First-principles data

DFT-r2SCAN gives Fr2NbSeI4Cl (space group I4mm) a unit cell volume of 764.5 Å³ and a number of formula units Z of 2.
PET-OMat-S (machine-learned potential) predicts that MgTa11Si8 (space group P4/m) has a cell volume V (Z = 1) of 318.1 Å³ and a volume per atom of 15.90 Å³.
r2SCAN+SOC gives In2GaBP4 (space group Pmm2) a cell volume of 162.8 Å³ and a number of atoms in the cell of 8.
DFT (LDA) predicts that FeSi2 (space group P4/mmm) has a unit cell volume (Z = 1) of 35.81 Å³ and a volume per atom of 11.94 Å³.
DFT-r2SCAN gives NbTe2Br6 (space group P-1) a unit cell volume (18 atoms) of 724.1 Å³.
DFT-r2SCAN predicts that Tc3Rh (space group P63/mmc) has a unit cell volume of 112.3 Å³ and a number of formula units Z of 2.
DFT-r2SCAN predicts that TaCo6Al5 (space group Cmmm) has a volume of the unit cell of 288.0 Å³ and a number of formula units Z of 2.
DFT-r2SCAN predicts that Y3Au3Sb4 (space group I-43d) has a unit cell volume (40 atoms) of 973.6 Å³ and a volume per atom of 24.34 Å³.
DFT-PBEsol predicts that Zn2SnGeO6 (space group R3) has a unit cell volume (hexagonal axes) of 327.4 Å³ and a number of formula units Z of 3.
r2SCAN+U predicts that Rb2Mn(SO4)F3 (space group P21/c) has a unit-cell volume of 718.1 Å³ and a number of atoms in the cell of 44.
DFT-HSE06 predicts that BeCd2Zn5Te8 (space group R3m) has a cell volume (hexagonal axes) of 1425 Å³, a number of formula units Z of 3 and a volume per atom of 29.69 Å³.
DFT-PBEsol gives Zn2SeS (space group Cm) a volume of the conventional unit cell of 332.7 Å³ and a number of atoms in the cell of 16.
r2SCAN+rVV10 predicts that KTe2F9 (space group P-1) has a volume of the conventional unit cell (24 atoms) of 367.2 Å³.
DFT-r2SCAN predicts that Ca2Au3Al4Si (space group P-4m2) has a cell volume V (10 atoms) of 197.5 Å³.
DFT-r2SCAN gives Zr8Ti (space group P-62m) a volume of the conventional unit cell of 202.8 Å³ and a number of atoms in the cell of 9.
MACE-MPA-0 (machine-learned potential) gives TaSe4 (space group P4/mcc) a conventional cell volume (10 atoms) of 229.7 Å³.